## Ga₃AsS₃ (No. 7)
r²SCAN results
volume of the conventional unit cell: 315.8 Å³
number of formula units Z: 2

## NaSi₃BO₈ (No. 2)
revPBE results
volume of the conventional unit cell (Z = 2): 317.5 Å³

## Cs₄La₃PuS₈ (No. 166)
r²SCAN+rVV10 results
volume of the conventional unit cell (hexagonal axes): 1525 Å³
number of formula units Z: 3

## FrTi2Cl7 (P21/m)
r²SCAN+U+rVV10 results
volume of the conventional unit cell: 540.6 Å³
number of formula units Z: 2